First-principles data

DFT (PBEsol) run on SnC (space group P3m1, trigonal) finished: conventional cell volume (6 atoms) = 97.77 Å³